Simulation summary

MgSn3 [I4/mmm] by r²SCAN -> EFG tensor eigenvalue V_zz for Mg 0.07 ×10²¹ V/m², asymmetry parameter η of the Mg EFG tensor 0.00, modulus of the magnesium nuclear quadrupole coupling e²Qq/h 0.332 MHz, maximum magnesium nuclear quadrupole resonance (NQR) frequency 0.100 MHz
tetragonal calcium ruthenium carbide CaRu2C2 [#139] by r²SCAN -> EFG tensor eigenvalue V_zz for Ca -2.72 ×10²¹ V/m², asymmetry parameter η of the Ca EFG tensor 0.00, modulus of the calcium nuclear quadrupole coupling e²Qq/h 2.68 MHz, maximum calcium nuclear quadrupole resonance (NQR) frequency 0.574 MHz, EFG tensor eigenvalue V_zz for Ru 11.8 ×10²¹ V/m², asymmetry parameter η of the Ru EFG tensor 0.00
cubic HfTiMnRh intermetallic [#216] by r²SCAN -> unscreened free-carrier plasma energy ħω_p 2.53 eV, lowest plasmon excitation energy 10.27 eV, total solar absorptance of an opaque surface 41 %, visible light transmittance of a 10 nm film 14 %, average imaginary part of the interband relative permittivity (800–2500 nm) 38
zincblende ZnS, interstitial Be diffusion, q=+2 by HSE -> energy barrier for three-dimensional migration 1.35 eV
tetragonal strontium copper oxide SrCu2O2 [#141], biaxial ε_∥ = +1%, (001) plane by GGA-PBEsol -> total energy per atom referenced to zero strain 0.671 meV/atom, average in-plane stress (σ_xx + σ_yy)/2 (tensile > 0) 0.931 GPa
rhombohedral palladium nickel fluoride PdNiF6 [#148], shear strain of +2.25% between the [0001] and [11-20] directions by GGA-PBEsol -> lowest optical-branch frequency at the BZ center (negative for an imaginary mode) 150.9 cm^-1
hexagonal palladium silicide Pd2Si [#189] by r²SCAN -> enthalpy of formation -0.69 eV atom⁻¹ [observed: formation enthalpy -240.2 kJ/mol]
orthorhombic MgRhCu intermetallic [#74] by r²SCAN -> hyperbolic bandwidth 0.00 eV, average imaginary part of the interband relative permittivity (800–2500 nm) 38